PdSe2 (C2/c); r²SCAN; bulk over shear modulus 1.71; longitudinal sound speed 3.70 km/s; transverse sound speed 2.13 km/s; mean sound speed 2.36 km/s; Debye temperature 255 K; minimum lattice thermal conductivity 0.58 W/(m K)
Al$_4$ZnPd$_3$Y$_2$ (P-4m2); r²SCAN (remark: metallic, and in good metals electrons carry most of the heat); bulk over shear modulus 5.40; longitudinal sound speed 4.72 km/s; transverse sound speed 1.82 km/s; mean sound speed 2.06 km/s; Debye temperature 233 K; minimum lattice thermal conductivity 0.67 W/(m K)
Ag$_2$CeTl$_2$Te$_4$ (C2/m); r2SCAN+rVV10; bulk over shear modulus 2.26; longitudinal sound speed 2.67 km/s; transverse sound speed 1.41 km/s; mean sound speed 1.58 km/s; Debye temperature 151 K; minimum lattice thermal conductivity 0.31 W/(m K)
Pd$_3$IrMg$_4$ (P4/mmm); r²SCAN (remark: metallic, and in good metals electrons carry most of the heat); bulk over shear modulus 2.23; longitudinal sound speed 4.76 km/s; transverse sound speed 2.52 km/s; mean sound speed 2.82 km/s; Debye temperature 338 K; minimum lattice thermal conductivity 0.88 W/(m K)
AlHf$_4$N$_2$ (Cmcm); r²SCAN (remark: metallic, and in good metals electrons carry most of the heat); bulk over shear modulus 1.74; longitudinal sound speed 5.20 km/s; transverse sound speed 2.96 km/s; mean sound speed 3.29 km/s; Debye temperature 396 K; minimum lattice thermal conductivity 1.0 W/(m K)
Sc$_3$CBi (Pm-3m); r²SCAN (remark: metallic, and in good metals electrons carry most of the heat); bulk over shear modulus 1.37; longitudinal sound speed 5.61 km/s; transverse sound speed 3.41 km/s; mean sound speed 3.77 km/s; Debye temperature 420 K; minimum lattice thermal conductivity 0.97 W/(m K)
Cu$_2$Ca$_4$SrN$_4$ (P4/ncc); r²SCAN; bulk over shear modulus 2.02; longitudinal sound speed 5.82 km/s; transverse sound speed 3.18 km/s; mean sound speed 3.54 km/s; Debye temperature 399 K; minimum lattice thermal conductivity 0.97 W/(m K)
GaAg$_3$Y$_4$ (R-3m); r²SCAN (remark: metallic, and in good metals electrons carry most of the heat); bulk over shear modulus 2.50; longitudinal sound speed 4.10 km/s; transverse sound speed 2.09 km/s; mean sound speed 2.34 km/s; Debye temperature 243 K; minimum lattice thermal conductivity 0.56 W/(m K)